First-principles data

With HSE06 hybrid DFT, we obtain for orthorhombic Ba2BiInSe5 (Cmc2_1, #36) a volume of the conventional unit cell (Z = 4) of 1113 Å³.
With PET-MAD-S 1.6 (machine-learned potential), we obtain for rhombohedral CaSrSTe (R3m, #160) a conventional cell volume (hexagonal axes) of 357.6 Å³ and a number of formula units Z of 3.
With PET-OMat-S+D3(BJ) (machine-learned potential), we obtain for rhombohedral Ga2SeS (R3m, #160) a volume of the unit cell (hexagonal axes) of 275.6 Å³ and a number of formula units Z of 3.
Calculations on FePS3 (C2/m) with PBE+D3 (remark: D3 may have made this false) yield a unit-cell volume (20 atoms) of 378.4 Å³.
With r2SCAN meta-GGA, we obtain for AgTaO3 (P-1) a volume of the conventional unit cell (10 atoms) of 143.0 Å³.
With HSE06 hybrid DFT, we obtain for LuScCF2 (C2/m) a unit cell volume of 265.6 Å³ and a number of formula units Z of 4.
Calculations on hexagonal KBePO4 (P6_3, #173) with DFT (PBE) yield a unit cell volume (Z = 2) of 178.8 Å³.
With DFT (PBEsol), we obtain for orthorhombic ordered Zr0.5Ti2.5GaO (Amm2, #38) a cell volume V (20 atoms) of 274.5 Å³.